Calculated properties

Within r2SCAN, LiSr4B3N6 (Im-3m) is found to have a cell volume (28 atoms) of 412.7 Å³. Within MACE-MPA-0 (machine-learned potential), MgZnCdO3 (Cm, no. 8) is found to have a volume of the unit cell (24 atoms) of 328.8 Å³. rock-salt ScP was studied in vdW-DF3-opt1, where its conventional cell volume equals 146.0 Å³, its number of formula units Z equals 4 and its volume per atom equals 18.25 Å³. Within WC, Si2CGe (P3m1, no. 156) is found to have a volume of the unit cell (4 atoms) of 61.14 Å³. RbKNaCuF6 (F-43m) was studied in SOGGA, where its unit cell volume equals 572.1 Å³, its number of atoms in the cell equals 40 and its volume per atom equals 14.30 Å³. MnFeTe2 (P-3m1, no. 164) was studied in MACE-MPA-0 (machine-learned potential), where its unit cell volume equals 83.11 Å³, its number of atoms in the cell equals 4 and its volume per atom equals 20.78 Å³. Within rMS-RPBEl, Cr6AlGaN2 (Fm-3m, no. 225) is found to have a cell volume of 443.2 Å³, a number of formula units Z of 4 and a volume per atom of 11.08 Å³. Within r2SCAN, Zr4CN (I-4m2, no. 119) is found to have a volume of the unit cell of 203.4 Å³ and a number of atoms in the cell of 12. Within r2SCAN, Sc2Co3Ge (P63/mmc) is found to have a cell volume V of 172.8 Å³, a number of atoms in the cell of 12 and a volume per atom of 14.40 Å³. Within r2SCAN+rVV10, HgBe7Te8 (P3m1, no. 156) is found to have a unit cell volume (Z = 1) of 382.2 Å³. Within r2SCAN, stillwellite-type BaBAsO5 is found to have a unit cell volume of 330.5 Å³ and a number of formula units Z of 3. Within r2SCAN, V5Pd (Cmmm, no. 65) is found to have a cell volume of 161.2 Å³ and a number of formula units Z of 2. V2FeCo3 (C2) was studied in PBEsol, where its unit cell volume equals 131.8 Å³ and its number of atoms in the cell equals 12. ilmenite-type NaNbO3 (R-3) was studied in PET-OMat-S (machine-learned potential), where its conventional cell volume (hexagonal axes) equals 405.7 Å³ and its number of formula units Z equals 6. Within OFR2, Ga3Al5N7Sb (P3m1, no. 156) is found to have a cell volume (16 atoms) of 204.2 Å³. LuFe4Hf3O12 (P21/m, no. 11) was studied in r2SCAN+U, where its unit cell volume (Z = 2) equals 419.2 Å³.